Simulation summary

- La5Tc2O12 [C2/m]: r2SCAN meta-GGA magnetic moment 0.00 μB per formula unit
- rhombohedral BiAlO3: GGA-PBE magnetic moment 0.00 μB per formula unit
- magnesium cadmium sulfide Mg4CdS5 [C2/m]: r²SCAN+rVV10 total magnetic moment per formula unit 0.00 μB
- chromium molybdenum oxide CrMoO4 [Pnc2]: r2SCAN meta-GGA total magnetic moment 4.00 μB per formula unit
- Ti-Au-Al compound Ti2AuAl3 [P63/mmc]: r2SCAN meta-GGA magnetic moment 1.59 μB/formula unit
- hafnium osmium iridium silicide Hf9Os3IrSi [P63/mmc]: r2SCAN meta-GGA net magnetic moment 0.00 μB per formula unit
- MnZrF6 (manganese hexafluorozirconate) [R-3]: r²SCAN+U total magnetic moment 0.00 μB/formula unit
- Ti2CBi2 [P63/mmc]: r2SCAN meta-GGA total spin moment 0.00 μB/formula unit
- Ba15CaTi24O64 [Cm]: r2SCAN meta-GGA net moment 0.00 μB per formula unit
- magnesium tin oxide MgSn2O3 [Pnma]: r2SCAN meta-GGA total spin moment per formula unit 0.00 μB
- LaOI (lanthanum oxide iodide) [P4/nmm]: r²SCAN+rVV10 net moment 0.00 μB per formula unit
- rubidium palladium oxide RbPd3O6 [C2/m]: r2SCAN meta-GGA total magnetic moment 0.00 μB/formula unit
- scandium chromium sulfide ScCrS2 [P-3m1]: r2SCAN meta-GGA net magnetic moment 0.00 μB per formula unit
- CoIn [P6/mmm]: r2SCAN meta-GGA net magnetic moment 1.6 μB/formula unit
- Nb-Re-Ru compound Nb5ReRu4 [R-3m]: GGA-PBE magnetic moment per formula unit 0.00 μB
- Mn-Al-Pb compound Mn16Al26Pb5 [P4/mmm]: r2SCAN meta-GGA (remark: the magnetic order is undecided) magnetic moment 0.00 μB per formula unit
- thallium uranium sulfide Tl4US4 [C2/m]: r²SCAN+rVV10 magnetic moment 2.00 μB/formula unit
- K2W3O9 [P4/mmm]: r2SCAN meta-GGA net moment per formula unit 0.00 μB
- Bi2O2(SO4) [C2/c]: r²SCAN+rVV10 magnetic moment 0.00 μB/formula unit
- MnBrCl [P212121]: r²SCAN+U+rVV10 net magnetic moment 0.00 μB per formula unit
- Mn2SbO2(AsO4) [Pnma]: HSE06 hybrid DFT net moment 0.00 μB/formula unit
- lithium iron copper oxide Li2FeCuO4 [I-4m2]: r2SCAN meta-GGA (remark: other calculations of this phase find no net moment) total magnetic moment 5.20 μB/formula unit
- Re4As5S4 [F-43m]: r²SCAN+rVV10 net magnetic moment per formula unit 0.00 μB
- SrIn2Te2Se2 [F222]: r²SCAN+rVV10 net magnetic moment 0.00 μB/formula unit
- MnCoPdNi [Pmm2]: r2SCAN meta-GGA (remark: another spin order may be lower) net moment 6.66 μB/formula unit
- barium manganese sulfide Ba2MnS3 [Pnma]: r2SCAN meta-GGA magnetic moment 0.00 μB per formula unit
- La2ScFeO6 [P4/mmm]: DFT-LDA (remark: another spin order may be lower) magnetic moment 2.25 μB per formula unit
- ReO2 (rhenium(IV) oxide) [P42/mnm]: r2SCAN meta-GGA total spin moment per formula unit 0.00 μB
- Ba6Ca2As2Te5 [R-3m]: r²SCAN+rVV10 total magnetic moment per formula unit 0.00 μB
- YMn3Al4O12 [Im-3]: r²SCAN+U net moment 0.00 μB per formula unit
- C10H12Cl2CuN4O2 [P-1]: r²SCAN+rVV10 magnetic moment 0.00 μB per formula unit
- Dy-Os-Ga compound Dy2OsGa3 [P63/mmc]: r2SCAN meta-GGA (remark: 4f moments left out) total spin moment 0.00 μB per formula unit